Task: estimate the r2SCAN result for an a-Lu0.7Ba0.3O1.35/4H-SiC gate stack (remark: a learned potential made the glass).
Answer: dielectric film density 7.710 g cm⁻³ and electronic contribution to the insulator's dielectric constant 3.572

Task: estimate the r2SCAN result for an a-Ga0.5Y0.5O1.29N0.14/gallium nitride gate stack (remark: a learned potential made the glass).
Answer: dielectric film density 4.989 g cm⁻³ and electronic contribution to the insulator's dielectric constant 3.763

Q: What does r2SCAN give for amorphous Nd2O3 on monolayer MoTe2 (remark: a learned potential made the glass; this method failed its lab check)?
A: The dielectric film density is 6.466 g cm⁻³ and the electronic contribution to the insulator's dielectric constant is 4.085.